DFT results

Calculations on Zr₂Sn [I4/mmm] with DFT-r2SCAN yield a conventional cell volume (Z = 2) of 135.0 Å³.

With DFT-PBEsol, we obtain for CdSnO₂Se [P4/mmm] a conventional cell volume (5 atoms) of 87.28 Å³.

With r²SCAN+D3(BJ), we obtain for Sr₂CdO₃ [Immm] a conventional cell volume of 185.8 Å³ and a number of atoms in the cell of 12.

With DFT-PBEsol, we obtain for RbCu₃Se₂ [P-3m1] a conventional cell volume of 157.6 Å³, a number of atoms in the cell of 6 and a volume per atom of 26.26 Å³.

With DFT-r2SCAN, we obtain for Pt4CdGa4Si3 [R3m] a conventional cell volume (hexagonal axes, Z = 3) of 631.4 Å³ and a volume per atom of 17.54 Å³.

With GFN1-xTB (tight binding), we obtain for Si₂GeSn [P3m1] a conventional cell volume of 98.20 Å³, a number of formula units Z of 1 and a volume per atom of 24.55 Å³.

Calculations on AgAu3In [C2/c] with vdW-DF-cx yield a conventional cell volume (20 atoms) of 356.5 Å³ and a volume per atom of 17.82 Å³.

Calculations on SnGeSi₆ [R3m] with DFT-PBEsol yield a conventional cell volume (hexagonal axes) of 525.4 Å³, a number of atoms in the cell of 24 and a volume per atom of 21.89 Å³.

Calculations on GeBr₃ [R-3] with PBEsol+D3 yield a conventional cell volume (hexagonal axes) of 762.8 Å³ and a number of atoms in the cell of 24.

With PBE+D3(BJ), we obtain for MoSeTe [R3m] a conventional cell volume (hexagonal axes) of 195.8 Å³, a number of atoms in the cell of 9 and a volume per atom of 21.76 Å³.

Calculations on Hf₃SnO₈ [Pm-3m] with PBE+U yield a conventional cell volume of 132.2 Å³ and a number of atoms in the cell of 12.

With DFT-r2SCAN, we obtain for Ru₅ZnSi₄ [P4/mmm] a conventional cell volume (10 atoms) of 125.6 Å³.